Calculated properties

| compound | space group | method | result |
|---|---|---|---|
| SiP | R3m | DFT-HSE06 | Nv*K* (electrons, HSE06) 7.4; smallest principal electron effective mass (HSE06) 0.24 m₀; HSE06 electron effective mass along the heaviest direction 0.85 m₀; smallest HSE06-calculated vertical energy difference between the electron band and the next band near the CB edge 0.83 eV; assured Fermi surface complexity factor for electrons from HSE06 7.4; assured conduction-band density of states effective mass at the HSE06 level 1.21 m₀ |
| CuGeAsS | R3m | DFT-HSE06 | Nv*K* (electrons, HSE06) 1.1; smallest principal electron effective mass (HSE06) 0.09 m₀; HSE06 electron effective mass along the heaviest direction 0.20 m₀; smallest HSE06-calculated vertical energy difference between the electron band and the next band near the CB edge 1.14 eV; assured Fermi surface complexity factor for electrons from HSE06 1; assured conduction-band density of states effective mass at the HSE06 level 0.10 m₀ |
| TlInO4H2 | Pm | DFT-HSE06 | Nv*K* (electrons, HSE06) 1; smallest principal electron effective mass (HSE06) 0.24 m₀; HSE06 electron effective mass along the heaviest direction 0.27 m₀; assured Fermi surface complexity factor for electrons from HSE06 1; assured conduction-band density of states effective mass at the HSE06 level 0.24 m₀ |
| InAlO3 | R3c | DFT-HSE06 | Nv*K* (electrons, HSE06) 1; smallest principal electron effective mass (HSE06) 0.31 m₀; HSE06 electron effective mass along the heaviest direction 0.35 m₀; smallest HSE06-calculated vertical energy difference between the electron band and the next band near the CB edge 2.24 eV; assured Fermi surface complexity factor for electrons from HSE06 1; assured conduction-band density of states effective mass at the HSE06 level 0.32 m₀ |
| Sn4GeTe4Se | R3m | DFT-HSE06 | Nv*K* (electrons, HSE06) 3.1; smallest principal electron effective mass (HSE06) 0.13 m₀; HSE06 electron effective mass along the heaviest direction 0.20 m₀; smallest HSE06-calculated vertical energy difference between the electron band and the next band near the CB edge 0.29 eV; assured Fermi surface complexity factor for electrons from HSE06 3.1; assured conduction-band density of states effective mass at the HSE06 level 0.37 m₀ |